Simulation summary

## CaPdAu11 in C2/m
r²SCAN results
mean interband ε2 from 800 to 2500 nm: 37

## LuAgSn in P-62m
r²SCAN results
mean interband ε2 from 800 to 2500 nm: 20

## Ca2YHfSb4 in P2/m
r2SCAN+rVV10 results
mean interband ε2 from 800 to 2500 nm: 15

## La2Pt4AgP3 in P-4m2
r²SCAN results
mean interband ε2 from 800 to 2500 nm: 22